compound; space group; system; functional; remark; result
Li5NBr2; Immm; -; r2SCAN; -; volume 17.2 Å³ per atom
BiErBa2O6; C2/m, monoclinic; -; r2SCAN; 4f levels left out; "energy above hull 0.0 meV/atom; density 7.92 g/cm³; formation energy with spin-orbit coupling -2.662 eV/atom"
In3Cu2NiZr2Hf; Amm2, orthorhombic; -; r2SCAN; -; "mean Bader charge (Hf) 1.48 e; mean Bader charge (Zr) 1.47 e; mean Bader charge (Ni) -0.98 e; mean Bader charge (Cu) -1.23 e; mean Bader charge (In) -0.32 e"
In(NO3)3·5H2O; C2/c, monoclinic; -; r2SCAN+rVV10; -; "hole mass (at 21° from [101]) 17 m_e; hole mass (along b) 27 m_e"
GePtO4; Cmmm, orthorhombic; -; PBEsol; -; formation energy -1.12 eV per atom
TlNaRbSe2; C2/m, monoclinic; -; r2SCAN+rVV10; -; states at Fermi level with spin-orbit coupling 0.10 per eV per atom
chalcopyrite CuInS2; I-42d; +2% biaxial strain in the (001) plane; SOGGA; -; lowest optical phonon at the zone centre (negative if imaginary) 67.92 cm⁻¹
K3NbSe4; Pnma; interstitial H; DD-RSH-CAM; -; "transition level above valence band (+1/0) 2.14 eV; transition level below conduction band (+1/0) 1.44 eV; transition level above valence band (0/-1) 2.31 eV; transition level below conduction band (0/-1) 1.27 eV"
HoAlO3; Pnma; -; r2SCAN; -; "rms displacement along one axis at 0 K (Ho) 0.029 Å; rms displacement along one axis at 0 K (Al) 0.041 Å; rms displacement along one axis at 0 K (O) 0.050 Å"
Sr4GeN4; C2/c, monoclinic; -; r2SCAN; -; "rms displacement at 298 K (Sr, a) 0.096 Å; rms displacement at 298 K (Sr, b) 0.090 Å; rms displacement at 298 K (Sr, c) 0.090 Å; rms displacement at 298 K (Ge, a) 0.078 Å; rms displacement at 298 K (Ge, b) 0.070 Å; rms displacement at 298 K (Ge, c) 0.070 Å"
cubic Lu2Ti2O7 (100)/tetragonal HfO2 (001) interface; -; -; r2SCAN+rVV10; -; "work of separation 2.16 J/m²; shortest distance across 2.00 Å; interface dipole -0.52 eV"
BiLi; P4/mmm, tetragonal; -; r2SCAN; -; "interband ε2 (3 eV) 1.1; interband ε2 (5 eV) 5.5"